{"compound": "Nd3AgSiS7", "space_group": "P6_3, #173", "method": "DFT-r2SCAN", "vibrational entropy at 50 K [J/(mol K)]": 37, "vibrational entropy at 100 K [J/(mol K)]": 120, "vibrational entropy at 200 K [J/(mol K)]": 263, "vibrational entropy at 298 K [J/(mol K)]": 365, "vibrational entropy at 600 K [J/(mol K)]": 563, "vibrational entropy at 1000 K [J/(mol K)]": 713}
{"compound": "Mg2IrAu", "space_group": "Fm-3m, #225", "method": "DFT-r2SCAN", "E_above_hull [meV per atom]": 56, "E_coh [eV atom⁻¹]": 3.94, "density of states at the Fermi level [per eV per atom]": 0.36, "bare electronic specific heat coefficient γ [mJ/(mol K²)]": 3.40, "theoretical density [g/cc]": 11.5, "heat of formation with spin-orbit effects included [eV atom⁻¹]": -0.446}
{"compound": "Cu6Zn6In", "space_group": "Immm, #71", "method": "DFT-r2SCAN", "E_above_hull [meV per atom]": 47, "E_coh [eV atom⁻¹]": 2.72, "density of states at the Fermi level [per eV per atom]": 0.19, "bare electronic specific heat coefficient γ [mJ/(mol K²)]": 5.7, "theoretical density [g/cc]": 8.34}
{"compound": "Ti6O", "space_group": "P-31m, #162", "system": "+1% uniaxial deformation along [0001]", "method": "PBEsol+DMFT", "coefficient of the T-linear term in the electronic heat capacity [mJ/(mol K²)]": 13.993}
{"compound": "ZrNbFe2", "space_group": "Fm-3m, #225", "method": "DFT-r2SCAN", "E_above_hull [meV per atom]": 176, "E_coh [eV atom⁻¹]": 5.34, "density of states at the Fermi level [per eV per atom]": 0.72, "bare electronic specific heat coefficient γ [mJ/(mol K²)]": 6.80, "theoretical density [g/cc]": 8.01}
{"compound": "ordered Zr0.5Ti1.5Mn", "space_group": "P4/mmm, #123", "method": "DFT-r2SCAN", "E_above_hull [meV per atom]": 56, "E_coh [eV atom⁻¹]": 4.40, "density of states at the Fermi level [per eV per atom]": 0.96, "bare electronic specific heat coefficient γ [mJ/(mol K²)]": 6.81, "theoretical density [g/cc]": 6.11}
{"compound": "RhAsSe", "space_group": "P2_13, #198", "method": "DFT-PBEsol", "lowest zone-center optical phonon frequency (negative if imaginary) [cm^-1]": 122.9, "mean linear expansion coefficient α at room temperature [10⁻⁶/K]": 6.975, "thermodynamic Grüneisen parameter γth at room temperature": 1.456, "Cp at room temperature [J/(mol K)]": 69.33, "absolute entropy at 298.15 K [J/(mol K)]": 82.77}
{"compound": "Sb4Se3S3", "space_group": "P21/m", "method": "r²SCAN+rVV10", "isochoric molar heat capacity at 50 K [J/(mol K)]": 100, "isochoric molar heat capacity at 100 K [J/(mol K)]": 175, "isochoric molar heat capacity at 200 K [J/(mol K)]": 224, "isochoric molar heat capacity at 298 K [J/(mol K)]": 237, "isochoric molar heat capacity at 600 K [J/(mol K)]": 246, "isochoric molar heat capacity at 1000 K [J/(mol K)]": 248}